Y3FeAl3Si2 [P-62m] by r2SCAN meta-GGA → net moment 0.0 μB per atom
Mn8C3N [C2/m] by DFT (PBEsol) → net moment 1.0 μB per atom